Calculations on Y₆CuTe₂ (No. 189) with r²SCAN+rVV10 yield a mean net atomic charge of Y from Bader analysis of 1.01 e, a mean net atomic charge of Cu from Bader analysis of -2.34 e and a mean net atomic charge of Te from Bader analysis of -1.86 e.

With DFT-r2SCAN, we obtain for Sr6CdSn(BO3)6 (R-3) a principal component of the electric field gradient at the strontium site of 6.76 ×10²¹ V/m², a Sr-site field-gradient asymmetry parameter of 0.66, a Sr NQCC (absolute value) of 49.8 MHz, a highest nuclear quadrupole resonance frequency of strontium of 8.00 MHz, a principal component of the electric field gradient at the cadmium site of -3.86 ×10²¹ V/m² and a Cd-site field-gradient asymmetry parameter of 0.00.